compound, symmetry, theory, result
orthorhombic AsGa5NP3, Imm2, r2SCAN meta-GGA, unit cell volume (20 atoms) 372.7 Å³
Re2MoS3Se2Te, Cm, HSE06+D3(BJ), cell volume (18 atoms) 337.3 Å³
monoclinic Al3Cr4Mg4PtS16, P2/m, HSE06 hybrid DFT, cell volume 527.2 Å³; number of formula units Z 1
tetragonal AsCsMg4P2, P4/mmm, SG4, volume of the unit cell (8 atoms) 201.6 Å³
triclinic AgBr4Cl, P-1, r²SCAN+rVV10, conventional cell volume 350.2 Å³; number of atoms in the cell 12
tetragonal Al2KNaSe4, I422, r²SCAN+rVV10, unit cell volume (16 atoms) 386.7 Å³
orthorhombic Au3Sn, Cmcm, r2SCAN meta-GGA, volume of the unit cell 326.2 Å³; number of atoms in the cell 16
wurtzite zinc(II) selenide, P6_3mc, DFT (PBE), unit cell volume 97.09 Å³; number of atoms in the cell 4